First-principles data

At the r²SCAN+rVV10 level, ErTl2Br5 (C2/c) shows a unit cell volume of 1058 Å³ and a number of formula units Z of 4.

According to HSE06 hybrid DFT, Zr7HfC4N (R3m) has a unit cell volume (hexagonal axes, Z = 3) of 606.5 Å³.

At the r²SCAN+rVV10 level, Nb5B8Cl2 (P-3m1) shows a unit cell volume of 168.0 Å³ and a number of formula units Z of 1.

At the r2SCAN meta-GGA level, ScNi2In (Immm) shows a unit cell volume (8 atoms) of 120.4 Å³ and a volume per atom of 15.05 Å³.